SrRu₃O₉ [P2₁/m], at 600 K | r2SCAN | lattice thermal conductivity within one 100 nm grain (a): 2.4 W/(m K) | lattice thermal conductivity within one 100 nm grain (b): 4.2 W/(m K) | lattice thermal conductivity within one 100 nm grain (c): 2.3 W/(m K)